Calculated properties

monoclinic CaZn(SeO3)2 (space group P2_1/c) by r²SCAN -> conventional cell volume (20 atoms) 256.2 Å³
CsCdP (space group I41/acd) by r2SCAN+rVV10 -> unit cell volume 1621 Å³, number of formula units Z 16
cubic ReGa (space group P2_13) by MS1 -> cell volume V 114.5 Å³, number of atoms in the cell 8
monoclinic PbSnSSe (space group Cm) by r²SCAN -> conventional cell volume (Z = 6) 660.3 Å³, volume per atom 27.51 Å³
Ge (space group I4/mmm) by Tersoff (force field) -> volume of the conventional unit cell 193.3 Å³, number of atoms in the cell 8
monoclinic Mg4Ir4GaP (space group C2) by r²SCAN -> cell volume (Z = 2) 345.6 Å³, volume per atom 17.28 Å³
InB5P6 (space group Amm2) by GFN1-xTB (tight binding) -> volume of the unit cell 421.3 Å³, number of formula units Z 2
Ni3Pt (space group Fm-3m) by GGA-PBE -> cell volume (16 atoms) 196.8 Å³, volume per atom 12.30 Å³
Mg2PdAg (space group Fm-3m) by r²SCAN -> volume of the conventional unit cell 268.8 Å³, number of formula units Z 4, volume per atom 16.80 Å³
Sc10C3Bi4 (space group I4/mmm) by r²SCAN -> cell volume V 686.1 Å³, number of atoms in the cell 34, volume per atom 20.18 Å³
tetragonal AuLi4 (space group I4/m) by SevenNet-l3i5 (machine-learned potential) -> unit cell volume 164.5 Å³, number of atoms in the cell 10, volume per atom 16.45 Å³
orthorhombic CdSnCu2O4 (space group Pmm2) by GGA-PBEsol (remark: doubtful) -> cell volume 117.2 Å³, number of atoms in the cell 8
tetragonal KCdAs (space group P4/nmm) by r²SCAN -> unit cell volume (Z = 2) 165.5 Å³
CuBeSe2 (space group P-4m2) by r²SCAN -> cell volume V 74.32 Å³, number of formula units Z 1
monoclinic ordered Ga0.25Al0.75N (space group Pm) by GGA-PBEsol -> conventional cell volume (8 atoms) 85.51 Å³
ZrMoCN (space group P-6) by r²SCAN -> cell volume 146.0 Å³, number of formula units Z 3, volume per atom 12.17 Å³